Computed values

| compound | symmetry | case | functional | remark | result |
|---|---|---|---|---|---|
| KIn3O2F6 | P-3m1 | - | r2SCAN+SOC | - | spin splitting ΔEVB 0.00 meV; valence-band spin-splitting coefficient α 0.00 eV Å; conduction-band spin splitting Δc 0.00 meV; conduction band spin splitting parameter αc 0.00 eV Å |
| SrCaZrPbO6 | R3 | - | DFT (PBEsol) | - | lowest Γ-point phonon frequency excluding acoustic modes (imaginary reported as negative) 106.5 1/cm; ⟨ε∞⟩ 5.065; long-wavelength index of refraction (isotropic average) 2.251; extraordinary minus ordinary refractive index -0.050 |
| ordered Sn0.4375Ge0.5625 | Cm | neutral vacant tin site (Va_Sn) (site 4 of 7), 48-atom supercell, Sn-rich conditions | r2SCAN+D3(BJ)-ATM | doubtful: it includes the strain energy of another functional's geometry | formation enthalpy 2.5 eV |
| CuMnO2 | C2/m | - | r2SCANh | - | isotropic shear modulus 46.6 GPa; isotropic Young's modulus 125 GPa; polycrystalline Poisson's ratio ν 0.343; elastic constant C11 136 GPa; elastic constant C12 59.7 GPa; elastic constant C13 89.2 GPa |